First-principles data

| Compound | Symmetry | System | Functional | Remark | Result |
|---|---|---|---|---|---|
| Ag1 Se3 Te1 | #12 | p-type carriers | HSE06 with spin–orbit coupling | - | S (600 K, doping 1e+18 cm⁻³) -93 μV/K; S (600 K, doping 1e+19 cm⁻³) 50 μV/K; S (600 K, doping 1e+20 cm⁻³) 202 μV/K; S (600 K, doping 1e+21 cm⁻³) 40 μV/K |
| Hg1 S1 Sn1 | #156 | conduction-band electrons | r2SCAN with spin–orbit coupling | The undoped crystal's own electrons and holes change the coefficient by 10 μV/K or more up to 10¹⁹ per cm³ at 600 K and up to 10¹⁹ at 900 K, and the second set's often at heavier doping and lower temperature too. Those values hang on the gap, and on giving electrons and holes the same relaxation time. r2SCAN usually makes a gap too narrow. HSE06 gives these bands a gap of 0.62 eV | S (600 K, doping 1e+18 cm⁻³) -242 μV/K; S (600 K, doping 1e+19 cm⁻³) -355 μV/K; S (600 K, doping 1e+20 cm⁻³) -183 μV/K; S (600 K, doping 1e+21 cm⁻³) -70 μV/K |
| P2 S6 Sr2 | #14 | conduction-band electrons | r2SCAN with spin–orbit coupling | - | S (600 K, doping 1e+18 cm⁻³) -688 μV/K; S (600 K, doping 1e+19 cm⁻³) -490 μV/K; S (600 K, doping 1e+20 cm⁻³) -295 μV/K; S (600 K, doping 1e+21 cm⁻³) -122 μV/K |
| Pb3Mg3(TeO6)(PO4)2 | P321 | electrons | HSE06 with spin–orbit coupling | - | S (600 K, doping 1e+18 cm⁻³) -515 μV/K; S (600 K, doping 1e+19 cm⁻³) -319 μV/K; S (600 K, doping 1e+20 cm⁻³) -140 μV/K; S (600 K, doping 1e+21 cm⁻³) -28 μV/K |
| Cu2 Te3 Ti1 | #12 | p-type carriers | r2SCAN with spin–orbit coupling | The undoped crystal's own electrons and holes change the coefficient by 10 μV/K or more up to 10²⁰ per cm³ at 300 K, up to 10²⁰ at 600 K and up to 10²⁰ at 900 K, and the second set's often at heavier doping and lower temperature too. Those values hang on the overlap, and on giving electrons and holes the same relaxation time. r2SCAN can close a real gap | S (600 K, doping 1e+18 cm⁻³) 21 μV/K; S (600 K, doping 1e+19 cm⁻³) 27 μV/K; S (600 K, doping 1e+20 cm⁻³) 78 μV/K; S (600 K, doping 1e+21 cm⁻³) 64 μV/K |
| perovskite SrBiO3 | - | p-type carriers | r2SCAN with spin–orbit coupling | The undoped crystal's own electrons and holes change the coefficient by 10 μV/K or more up to 10¹⁸ per cm³ at 600 K and up to 10¹⁹ at 900 K, and the second set's often at heavier doping and lower temperature too. Those values, of which some even have their sign reversed, hang on the gap, and on giving electrons and holes the same relaxation time. r2SCAN usually makes a gap too narrow. HSE06 gives these bands a gap of 1.06 eV | S (600 K, doping 1e+18 cm⁻³) 538 μV/K; S (600 K, doping 1e+19 cm⁻³) 514 μV/K; S (600 K, doping 1e+20 cm⁻³) 318 μV/K; S (600 K, doping 1e+21 cm⁻³) 128 μV/K |
| Ba2 Hf1 O4 | #139 | conduction-band electrons | HSE06 with spin–orbit coupling | - | S (600 K, doping 1e+18 cm⁻³) -523 μV/K; S (600 K, doping 1e+19 cm⁻³) -328 μV/K; S (600 K, doping 1e+20 cm⁻³) -165 μV/K; S (600 K, doping 1e+21 cm⁻³) -87 μV/K |
| Mg2 O6 Sn1 Ti1 | #146 | p-type carriers | HSE06 with spin–orbit coupling | - | S (600 K, doping 1e+18 cm⁻³) 868 μV/K; S (600 K, doping 1e+19 cm⁻³) 670 μV/K; S (600 K, doping 1e+20 cm⁻³) 471 μV/K; S (600 K, doping 1e+21 cm⁻³) 274 μV/K |
| cuprous oxide | #63 | p-type carriers | HSE06 with spin–orbit coupling | - | S (600 K, doping 1e+18 cm⁻³) 774 μV/K; S (600 K, doping 1e+19 cm⁻³) 576 μV/K; S (600 K, doping 1e+20 cm⁻³) 380 μV/K; S (600 K, doping 1e+21 cm⁻³) 193 μV/K |
| TlH2PO4 | P21/c | holes | r2SCAN with spin–orbit coupling | - | S (600 K, doping 1e+18 cm⁻³) 740 μV/K; S (600 K, doping 1e+19 cm⁻³) 542 μV/K; S (600 K, doping 1e+20 cm⁻³) 346 μV/K; S (600 K, doping 1e+21 cm⁻³) 164 μV/K |
| RbNaS | P4/nmm | electrons | r2SCAN with spin–orbit coupling | - | S (600 K, doping 1e+18 cm⁻³) -432 μV/K; S (600 K, doping 1e+19 cm⁻³) -239 μV/K; S (600 K, doping 1e+20 cm⁻³) -85 μV/K |
| Ca2 N1 P1 Zn1 | #11 | conduction-band electrons | r2SCAN with spin–orbit coupling | The undoped crystal's own electrons and holes change the coefficient by 10 μV/K or more up to 10¹⁸ per cm³ at 900 K, and the second set's often at heavier doping and lower temperature too. Those values hang on the gap, and on giving electrons and holes the same relaxation time. r2SCAN usually makes a gap too narrow. HSE06 gives these bands a gap of 1.69 eV | S (600 K, doping 1e+18 cm⁻³) -710 μV/K; S (600 K, doping 1e+19 cm⁻³) -512 μV/K; S (600 K, doping 1e+20 cm⁻³) -316 μV/K; S (600 K, doping 1e+21 cm⁻³) -135 μV/K |